DFT results

r2SCAN gives Na2Li2B2O5 (Cmcm) a hole effective mass along the b axis of 3.0 m0, a c-axis hole effective mass of 4.0 m0 and an effective mass of holes in the a direction of 34 m0.
r2SCAN shifted to the HSE06 gap predicts that Sm3CuSnS7 (P63) (remark: 4f levels left out) has a computed absorption edge offset above Eg of 0.19 eV, a direct absorption onset at α = 10 μm⁻¹ of 3.22 eV, a direct contribution to the absorption coefficient at 589 nm of 0.00 per μm and a photovoltaic efficiency limit of a 0.5 μm film from direct optical transitions of 6.2 %.